When SiO2 (amorphous) is measured, the surface ionisation energy is 9.4 eV. According to DFT-HSE06, a (100) slab of silicon dioxide (I-43m, no. 217) (terminated by half a plane of O over Si, from the bulk band edges) has a surface ionisation energy of 11.56 eV.
At the DFT-HSE06 level, a (001) slab of zinc orthotitanate (Imma, no. 74) (terminated by Zn over 2 O, from the bulk band edges) shows a surface ionisation energy of 6.79 eV.
At the r2SCAN+D3(BJ) level, a neutral chlorine monovacancy (VCl) in a sheet of LaH2Cl (cell size N_atoms = 72) (remark: doubtful) shows an ionisation energy of 4.46 eV.
According to DFT-r2SCAN, a (100) slab of orthorhombic perovskite potassium cadmium fluoride (terminated by 2 F over K, from the bulk band edges) has a surface ionisation energy of 7.75 eV.
At the DFT-r2SCAN level, a (10-11) slab of Sr4RuO6 (R-3c, no. 167) (terminated by O over 2 Sr, from the bulk band edges) shows a surface ionisation energy of 1.87 eV.
At the HISS level, a (11-20) slab of CdZn3S4 (R3m, no. 160) (9.6 Å thick) shows a surface ionisation energy of 7.09 eV.
According to r2SCAN+rVV10, a 2D sheet of As2OS2 (P1, no. 1) (layer count 1) has a surface ionisation energy of 5.81 eV.
According to r2SCAN+rVV10, a (201) slab of Ba5Sb4 (Cmce, no. 64) (terminated by half a plane of Ba over Ba and 2 Sb, from the bulk band edges) has a surface ionisation energy of 3.08 eV.
At the DFT-r2SCAN level, the (100) surface of HgAl2S4 (I-4) shows a surface ionisation energy of 6.68 eV.
According to DFT-r2SCAN, a (110) slab of rubidium auride (Pm-3m, no. 221) (terminated by RbAu over RbAu, from the bulk band edges) has a surface ionisation energy of 3.29 eV.
In experiments on GaTe (C2/m), the surface ionisation energy is 4.95 eV. According to r2SCAN+rVV10, the (20-1) surface of monoclinic GaTe (C2/m) has a surface ionisation energy of 5.17 eV.
At the DFT-r2SCAN level, a (010) slab of ZnBe2Te3 (Cc, no. 9) (terminated by ZnBeTe over Te, from the bulk band edges) shows a surface ionisation energy of 5.39 eV.
According to DFT-r2SCAN, a (100) slab of Sr3Ga2O6 (P21/c, no. 14) has a surface ionisation energy of 3.62 eV.
According to DFT-HSE06, the (11-1) surface of SrBeF4 (P21/c) (ending in F (out of 3 F) over 2 F (out of 3 F) and Sr, from the bulk band edges) has a surface ionisation energy of 10.50 eV.
At the DFT-HSE06 level, a (100) slab of Sn2OF2 (C2/m, no. 12) (terminated by Sn over 2 F, from the bulk band edges) shows a surface ionisation energy of 5.25 eV.
At the DFT-r2SCAN level, a (01-18) slab of Rb2SrCr2O8 (R-3m, no. 166) (terminated by 2 O over RbO, from the bulk band edges) shows a surface ionisation energy of 6.57 eV.
According to r2SCAN+U, a (010) slab of Fe2O(SO4)2 (Cmce, no. 64) has a surface ionisation energy of 7.22 eV.
According to DFT-r2SCAN, a (01-11) slab of trigonal potassium fluorogermanate (terminated by 2 F over F, from the bulk band edges) has a surface ionisation energy of 9.48 eV.
According to DFT-r2SCAN, a (10-12) slab of ScAl3C3 (P63/mmc, no. 194) (terminated by half a plane of C over Al, from the bulk band edges) has a surface ionisation energy of 4.31 eV.
At the DFT-HSE06 level, a (10-1) slab of Zn2(BO3)(OH) (P21, no. 4) (terminated by OH over Zn, from the bulk band edges) shows a surface ionisation energy of 6.52 eV.
According to SCAN+rVV10, a 2D sheet of Sn2SSe3 (P-1, no. 2) (layer count 2) has a surface ionisation energy of 6.41 eV.
At the DFT-r2SCAN level, the (001) surface of KTlO (C2/m) (ending in Tl over O, from the bulk band edges) shows a surface ionisation energy of 4.19 eV.
At the DFT-HSE06 level, a (001) slab of WSb2O6 (P-1, no. 2) (terminated by 4 O over 4 Sb, from the bulk band edges) shows a surface ionisation energy of 7.69 eV.
According to r2SCAN+rVV10, the (010) surface of Be2GeSiN4 (Pc) has a surface ionisation energy of 5.75 eV.